Formula, Space group, Functional, Result
cubic antiperovskite CuNNi3, -, r2SCAN, elastic modulus c11 382 GPa; elastic modulus c12 138 GPa; elastic modulus c44 60.9 GPa
C8H8Ag2N4O5S, "P-1, triclinic", r²SCAN+rVV10, elastic modulus c44 12.8 GPa; elastic modulus c55 19.9 GPa; elastic modulus c66 4.2 GPa; elastic modulus c14 -1.3 GPa; elastic modulus c15 8.3 GPa; elastic modulus c16 -1.6 GPa
CoY2Zn16, "R3m, rhombohedral", r2SCAN, elastic modulus c11 174 GPa; elastic modulus c12 62.6 GPa; elastic modulus c13 52.9 GPa; elastic modulus c33 179 GPa; elastic modulus c44 52.7 GPa; elastic modulus c14 -4.2 GPa
CNTi4, "P2_1/c, monoclinic", r2SCAN, elastic modulus c46 -10.8 GPa
CsSb2Se4, P-1, r²SCAN+rVV10, elastic modulus c45 -2.7 GPa; elastic modulus c46 4.1 GPa; elastic modulus c56 -2.7 GPa
Al4MgS7, "Pmn2_1, orthorhombic", r2SCAN, elastic modulus c11 71.8 GPa; elastic modulus c12 12.5 GPa; elastic modulus c13 12.1 GPa; elastic modulus c22 63.9 GPa; elastic modulus c23 0.7 GPa; elastic modulus c33 60.5 GPa
RhSiV, "Pnma, orthorhombic", r2SCAN, elastic modulus c11 244 GPa; elastic modulus c12 150 GPa; elastic modulus c13 138 GPa; elastic modulus c22 274 GPa; elastic modulus c23 123 GPa; elastic modulus c33 370 GPa
CuLa3S7Si, "P6_3, hexagonal", r2SCAN, elastic modulus c11 116 GPa; elastic modulus c12 39.5 GPa; elastic modulus c13 45.9 GPa; elastic modulus c33 102 GPa; elastic modulus c44 34.9 GPa
BaO3Sn2, "C2, monoclinic", r2SCAN, elastic modulus c46 2.8 GPa
GeNiO3, "Pmma, orthorhombic", r²SCAN+U, elastic modulus c44 68.7 GPa; elastic modulus c55 11.2 GPa; elastic modulus c66 48.8 GPa
CoInSc, "Pnma, orthorhombic", r2SCAN, elastic modulus c44 74.2 GPa; elastic modulus c55 42.7 GPa; elastic modulus c66 57.3 GPa
C4H10CuN12, "P2_1/c, monoclinic", r²SCAN+rVV10, elastic modulus c46 2.6 GPa